Calculated properties

RaBi<sub>2</sub>F<sub>8</sub> in C2/m by r2SCAN meta-GGA => shortest Bi–F distance 2.33 angstrom, shortest Ra–F distance 2.81 angstrom
La<sub>11</sub>Sn<sub>10</sub> in I4/mmm by r2SCAN meta-GGA => formation energy per atom -0.9 eV atom⁻¹
Cu5Sn in F-43m by r2SCAN, quasi-harmonic to first order => mean linear thermal expansion coefficient at 300 K from r2SCAN 22.9 10⁻⁶/K, thermodynamic Gruneisen parameter γ<sub>th</sub> at T = 300 K from the r2SCAN meta-GGA 2.95, r2SCAN thermal pressure coefficient at 300 K 8.78 MPa/K
Y2Rh5As2 in P4/mmm by r2SCAN meta-GGA => resistivity–mean free path product along the worst axis 25.5 ×10⁻¹⁶ Ω m²
Ce<sub>3</sub>Ni<sub>2</sub>Si<sub>4</sub> in C2/m by r2SCAN meta-GGA => mean atomic volume 20 Å3/atom
aluminum orthoborate (AlBO<sub>3</sub>) in Cc by r2SCAN meta-GGA => hydrostatic charge constant (d<sub>h</sub>) 2.2 pC/N, largest shear piezoelectric strain constant 13.1 pC/N, maximum thickness-shear electromechanical coupling coefficient k² 13.0 %, clamped piezoelectric film sensing FoM 20.7 GV/m
BaSrAl4S4Se4 in C222 by PET-OMat-S+D3(BJ) (machine-learned potential) => formation energy per atom -1.4 eV atom⁻¹
zirconium pyroarsenate (ZrAs<sub>2</sub>O<sub>7</sub>) in C2/c by r2SCAN meta-GGA => computed band gap E<sub>g</sub> 4.7 eV
C<sub>24</sub>H<sub>24</sub>FeN<sub>6</sub>O<sub>2</sub>Se<sub>2</sub> in P-1 by r2SCAN+rVV10 => carbon 2p occupation number per atom 2.5, centre of gravity of the occupied C 2p states with respect to the top of the valence band -6.68 eV, oxygen 2p occupation number per atom 4.6, centre of gravity of the occupied O 2p states with respect to the top of the valence band -6.13 eV, selenium 4p occupation number per atom 4.3, centre of gravity of the occupied Se 4p states with respect to the top of the valence band -3.07 eV
BaRh3Ge2 in P6/mmm by rev-vdW-DF2 (remark: doubtful) => DOS within ~0.2 eV of E<sub>F</sub> 0.279 states/eV per atom
SiC (100) [F-43m]/orthorhombic PbZrO<sub>3</sub> (001) heterojunction by r2SCAN+rVV10 with HSE06 band edges => valence band offset (film relative to the substrate) 2.15 eV, conduction band offset (film relative to the substrate) 0.839 eV
K2ZnSb(SH)S3 in P-1, holes by r2SCAN + SOC => Seebeck coefficient at 300 K and a carrier concentration of 1e+18 cm⁻³ 686 μV K⁻¹, Seebeck coefficient at 300 K and a carrier concentration of 1e+19 cm⁻³ 488 μV K⁻¹, Seebeck coefficient at 300 K and a carrier concentration of 1e+20 cm⁻³ 293 μV K⁻¹, Seebeck coefficient at 300 K and a carrier concentration of 1e+21 cm⁻³ 111 μV K⁻¹